We ran GGA-PBE on K4Cl2IBr (space group P2/c) (2 + 2 superlattice) (remark: doubtful) and found that its hole effective mass m_h* harmonically averaged over directions is 2.288 mₑ.
We ran LDA (VWN) on 3C-silicon carbide (space group F-43m) and found that its hole effective mass m_h* harmonically averaged over directions is 0.499 mₑ. In the lab, it shows a hole mass of 0.45 m_e (3C).
We ran AM05 on GaAl2BN4 (space group I-42m) and found that its hole effective mass m_h* harmonically averaged over directions is 0.609 mₑ.
We ran LAK on BaMg2Sb2 (space group P-3m1) (at 4.5 GPa) and found that its hole effective mass m_h* harmonically averaged over directions is 0.280 mₑ.
When alpha-quartz silicon dioxide (at 4 GPa) is calculated with GGA-PBE (remark: doubtful), the hole effective mass m_h* harmonically averaged over directions is 3.245 mₑ.
When a sheet of Ga2TeSe (space group P-3m1) (2 layers) is calculated with r2SCAN+D3(BJ), the hole effective mass m_h* harmonically averaged over directions is 1.158 mₑ.
We ran GGA-PBEsol on InGa2PAs2 (space group I-4m2) and found that its hole effective mass m_h* harmonically averaged over directions is 0.070 mₑ, its modulus of rigidity (Hill average) is 37.85 GPa, its Young's modulus E in the Hill approximation is 95.82 GPa, its c11 is 126.3 GPa and its c12 is 26.70 GPa.
We ran PBEsol+D3(BJ) on InAl2PAs2 (space group P3m1) (on the lattice of GaAl2PAs2) and found that its hole effective mass m_h* harmonically averaged over directions is 0.230 mₑ.